Computed values

K4Eu2UGe4O16 (P-1) by r2SCAN meta-GGA → 11 component of the elastic stiffness tensor in Voigt notation 124 GPa, 12 component of the elastic stiffness tensor in Voigt notation 50.5 GPa, 13 component of the elastic stiffness tensor in Voigt notation 36.2 GPa, 22 component of the elastic stiffness tensor in Voigt notation 123 GPa, 23 component of the elastic stiffness tensor in Voigt notation 39.5 GPa, 33 component of the elastic stiffness tensor in Voigt notation 108 GPa
monoclinic Y₄Al₂P (yttrium aluminum phosphide) (C2/m) by r2SCAN meta-GGA → 44 component of the elastic stiffness tensor in Voigt notation 53.0 GPa, 55 component of the elastic stiffness tensor in Voigt notation 43.8 GPa, 66 component of the elastic stiffness tensor in Voigt notation 62.3 GPa, 15 component of the elastic stiffness tensor in Voigt notation -0.6 GPa, 25 component of the elastic stiffness tensor in Voigt notation 0.2 GPa, 35 component of the elastic stiffness tensor in Voigt notation 4.9 GPa
BaSr2Fe2O6 (I4/mmm) by r²SCAN+U → 11 component of the elastic stiffness tensor in Voigt notation 162 GPa, 12 component of the elastic stiffness tensor in Voigt notation 116 GPa, 13 component of the elastic stiffness tensor in Voigt notation 68.1 GPa, 33 component of the elastic stiffness tensor in Voigt notation 212 GPa, 44 component of the elastic stiffness tensor in Voigt notation 56.8 GPa, 66 component of the elastic stiffness tensor in Voigt notation 90.4 GPa
tetragonal VAlGe (vanadium aluminum germanide) (P4/nmm) by r2SCAN meta-GGA → 11 component of the elastic stiffness tensor in Voigt notation 173 GPa, 12 component of the elastic stiffness tensor in Voigt notation 122 GPa, 13 component of the elastic stiffness tensor in Voigt notation 72.3 GPa, 33 component of the elastic stiffness tensor in Voigt notation 320 GPa, 44 component of the elastic stiffness tensor in Voigt notation 68.8 GPa, 66 component of the elastic stiffness tensor in Voigt notation 90.2 GPa
monoclinic CaLaAgTe₃ (calcium lanthanum silver telluride) (P2₁/m) by r²SCAN+rVV10 → 46 component of the elastic stiffness tensor in Voigt notation -1.9 GPa
orthorhombic lithium aluminum hexafluoride by r2SCAN meta-GGA → 11 component of the elastic stiffness tensor in Voigt notation 101 GPa, 12 component of the elastic stiffness tensor in Voigt notation 42.6 GPa, 13 component of the elastic stiffness tensor in Voigt notation 32.7 GPa, 22 component of the elastic stiffness tensor in Voigt notation 124 GPa, 23 component of the elastic stiffness tensor in Voigt notation 45.7 GPa, 33 component of the elastic stiffness tensor in Voigt notation 147 GPa
rhombohedral F₄La₂Se (R-3m) by r2SCAN meta-GGA → 11 component of the elastic stiffness tensor in Voigt notation 185 GPa, 12 component of the elastic stiffness tensor in Voigt notation 93.3 GPa, 13 component of the elastic stiffness tensor in Voigt notation 45.3 GPa, 33 component of the elastic stiffness tensor in Voigt notation 166 GPa, 44 component of the elastic stiffness tensor in Voigt notation 35.2 GPa, 14 component of the elastic stiffness tensor in Voigt notation 7.6 GPa
rhombohedral CdCrF₆ (cadmium chromium fluoride) (R-3) by r²SCAN+U → 15 component of the elastic stiffness tensor in Voigt notation 9.9 GPa